Calculated properties

Within r2SCAN+rVV10 with HSE06 band edges, a lithium-on-cadmium substitution in orthorhombic CdZnSe<sub>2</sub> (Pmn2<sub>1</sub>) (at the defect's most favorable μ limit) is found to have a formation energy for E<sub>F</sub> in the middle of the band gap of 0.07 eV.